Calculated properties

Au2IrCoSr8 (I4/mmm) by BLYP => net magnetization 0.0 μB/atom